1. MgBeO₂ in No. 33, Al-on-Be substitution (AlBe), under the most favorable growth conditions for the defect: r²SCAN with HSE06 band edges (remark: further charges may be stable) E_form (E_F at midgap) -1.13 eV
2. La₂Sb in No. 139: revTPSS density of electronic states g(E) within roughly 0.2 eV on either side of the Fermi level 1.360 states/eV per atom
3. YBiSe₃ in No. 11, Se-on-Bi antisite defect (SeBi): HSE06 (+/0) donor level above the valence band 0.85 eV, donor ionization energy (+/0) 1.07 eV, acceptor ionization energy (0/-) 0.86 eV, (0/-) acceptor level below the conduction band 1.06 eV, (-/3-) transition level above the valence band 1.23 eV, (-/3-) transition level below the conduction band 0.69 eV
4. BaZn3Al2 in Cmcm: r²SCAN width of the energy range where the principal components of Re ε differ in sign 0.00 eV, average interband ε₂ between 800 and 2500 nm 45
5. Ca2MgPd4Ga3 in P-4m2: r²SCAN interband part of Im ε(ω) at a photon energy of 0.5 eV 129, interband part of Im ε(ω) at a photon energy of 0.75 eV 53, interband part of Im ε(ω) at a photon energy of 1 eV 36, interband part of Im ε(ω) at a photon energy of 1.25 eV 30, interband part of Im ε(ω) at a photon energy of 1.5 eV 22, interband part of Im ε(ω) at a photon energy of 2 eV 12
6. ordered Mg₀.₂Zn₀.₈Se in No. 82, temperature: 300: Boltzmann equation in r²SCAN r2SCAN BTE lattice thermal conductivity at 300 K, averaged over x, y and z 12.95 W/(m·K), lattice contribution to the thermal conductivity along the least conducting axis at 300 K, calculated by solving the BTE with the r²SCAN functional 12.51 W/(m·K), ratio of κ_L in the most conductive direction to that in the least conductive at 300 K (Boltzmann transport, r²SCAN) 1.05, mean ratio of phonon line width to phonon frequency at 300 K (DFT-BTE, r2SCAN) 0.89 %, coherence fraction κ_C/(κ_P + κ_C) at 300 K from r2SCAN BTE calculations 1.18 %
7. NaHf₂N₃(0001) surface in No. 164: r²SCAN surface ionization potential (IP) 1.34 eV
8. La6Gd2O11 in P63mc: HSE06 calculated min. direct gap 1.26 eV
9. PtSe₂ in No. 166, neutral Se vacancy (VSe), 6c site (0, 0, 0.21), under Se-rich conditions: r²SCAN+rVV10 formation energy before geometry optimization 2.26 eV, ΔM_net 0.0 μ_B
10. ordered ZnS₀.₅Se₀.₅ in No. 115, biaxially strained by +2.4% in the (001) plane, cell otherwise fixed: r²SCAN E(ε) − E(0) 11.30 meV atom⁻¹, average in-plane normal stress (+ tensile, − compressive) 3.393 GPa
11. ordered Ba₀.₈Ca₀.₂Se in No. 139, with the lattice vectors of Ba₄CaTe₅: r²SCAN lowest zone-centre optic mode frequency (negative when imaginary) -76.39 cm⁻¹, mean high-frequency relative permittivity 4.500, long-wavelength index of refraction (isotropic average) 2.121, n_e − n_o -0.004
12. Cr₃Nb₆O₁₁ in No. 164: r²SCAN+U atomic volume 12.1 Å³ per atom